| Crystal | Symmetry | Theory | Result |
|---|---|---|---|
| Cs3In2PuBr9 | C2/m | r2SCAN+rVV10 | volume of the unit cell (30 atoms) 1151 Å³ |
| orthorhombic (NH₄)₂FeF₅·H₂O | No. 60 | r2SCAN+U+rVV10 | volume of the unit cell 658.2 Å³; number of formula units Z 4 |
| trigonal In₅BN₆ | No. 157 | LDA | volume of the unit cell (12 atoms) 155.3 Å³; volume per atom 12.94 Å³ |
| orthorhombic ordered Sn₀.₄Ge₀.₃Si₀.₃ | No. 44 | PBE | volume of the unit cell 549.3 Å³; number of atoms in the cell 20; volume per atom 27.46 Å³ |
| monoclinic Zn₃CdSSeTe₂ | No. 8 | LDA | volume of the unit cell (16 atoms) 399.9 Å³ |
| triclinic TlInGe₂Br₈ | No. 2 | r2SCAN+rVV10 | volume of the unit cell (Z = 1) 379.3 Å³; volume per atom 31.61 Å³ |
| triclinic W-Ga compound W₂Ga₃ | No. 2 | r2SCAN-L | volume of the unit cell 76.44 Å³; number of atoms in the cell 5 |
| tetragonal La-Ta-Ru compound LaTa₂Ru₃ | No. 123 | PET-OMAD-S (machine-learned potential) | volume of the unit cell 105.0 Å³; number of atoms in the cell 6 |
| trigonal SnSi₃O₈ | No. 143 | PBE | volume of the unit cell 216.1 Å³; number of formula units Z 1 |
| rhombohedral GeSb₂S₂Te₂ | No. 166 | vdW-DF2 | volume of the unit cell (hexagonal axes, Z = 3) 640.0 Å³ |
| tetragonal copper mercury tin telluride Cu₂HgSnTe₄ | No. 121 | r2SCAN+rVV10 | volume of the unit cell (16 atoms) 476.8 Å³ |
| triclinic C₁₃H₁₉BO₃ | No. 2 | r2SCAN+rVV10 | volume of the unit cell (Z = 2) 601.2 Å³ |
| tetragonal Ba-Mn-Bi compound BaMn₂Bi₂ | No. 139 | r2SCAN+rVV10 | volume of the unit cell (Z = 2) 293.1 Å³ |
| rhombohedral cobalt palladium platinum telluride CoPd₂PtTe₆ | No. 148 | SOGGA | volume of the unit cell (hexagonal axes, Z = 3) 656.8 Å³ |
| rhombohedral ordered ScAs₀.₅Sb₀.₅ | No. 166 | PET-OMAD-S (machine-learned potential) | volume of the unit cell (hexagonal axes) 264.0 Å³; number of atoms in the cell 12 |
| monoclinic iron cobalt boride Fe₃CoB₄ | No. 6 | r²SCAN | volume of the unit cell 63.76 Å³; number of formula units Z 1; volume per atom 7.970 Å³ |